Calculated properties

[DFT (r2SCAN)] tetragonal LaPd4Te2 (P42/mnm, No. 136): G = 30.9 GPa, Young's modulus = 84.9 GPa, negative ratio of transverse to axial strain = 0.38, density = 9.59 g cm⁻³, bulk modulus = 113 GPa, universal anisotropy factor AU = 0.33
[r2SCAN+rVV10] orthorhombic GeLa3P (Pmmn, No. 59): G = 27.5 GPa, Young's modulus = 71.6 GPa, negative ratio of transverse to axial strain = 0.30, density = 5.87 g cm⁻³, bulk modulus = 59.8 GPa, universal anisotropy factor AU = 0.67
[r2SCAN+U] cubic perovskite O3RbU: G = 75 GPa
[DFT (r2SCAN)] monoclinic Al9Co2 (P21/c, No. 14): G = 83 GPa, Young's modulus = 200 GPa
[r2SCAN+U] Cs2KVF6 (R-3m): G = 19.2 GPa, Young's modulus = 49.8 GPa, negative ratio of transverse to axial strain = 0.29, density = 4.22 g cm⁻³, bulk modulus = 40.0 GPa, universal anisotropy factor AU = 0.36; vs measured: Cs2KVF6 (elpasolite, Fm-3m): density 4.2 g/cm³ (powder)
[DFT (r2SCAN)] monoclinic Mo3Nb2V4 (C2/m, No. 12): G = 48.6 GPa, Young's modulus = 135 GPa, negative ratio of transverse to axial strain = 0.39, density = 8.27 g cm⁻³, bulk modulus = 196 GPa, universal anisotropy factor AU = 1.6
[DFT (r2SCAN)] hexagonal Ca4H14Mg3 (P-62m, No. 189): G = 35.0 GPa, Young's modulus = 85.1 GPa, negative ratio of transverse to axial strain = 0.22, density = 1.79 g cm⁻³, bulk modulus = 50.1 GPa, universal anisotropy factor AU = 0.11
[DFT (r2SCAN)] rhombohedral Bi6O12V (R-3, No. 148): G = 25 GPa, Young's modulus = 69 GPa
[DFT (r2SCAN)] hexagonal Al9InNi6Tb2 (P6/mmm, No. 191): G = 83 GPa, Young's modulus = 204 GPa
[DFT (r2SCAN)] 19H-SiC (P3m1): G = 202 GPa, Young's modulus = 469 GPa, negative ratio of transverse to axial strain = 0.16, density = 3.22 g cm⁻³, bulk modulus = 228 GPa, universal anisotropy factor AU = 0.13; vs measured: SiC (2H wurtzite, P63mc): density 3.2 g/cm³ (single crystal, X-ray density, X-ray diffraction); SiC (alpha, P63mc): shear modulus 186 GPa (293 K); SiC (cubic, F-43m): bulk modulus 225 GPa; SiC (phase not stated): Poisson's ratio 0.14 (ceramic); SiC (α, P63mc): Young's modulus 466 GPa (ceramic, sintered, Hexoloy)
[r2SCAN+rVV10] SnS2 (Imma): G = 26 GPa, Young's modulus = 67 GPa
[DFT (r2SCAN)] PbTi4(PO4)6 (R-3): G = 55.3 GPa, Young's modulus = 131 GPa, negative ratio of transverse to axial strain = 0.18, density = 3.52 g cm⁻³, bulk modulus = 63.3 GPa, universal anisotropy factor AU = 0.69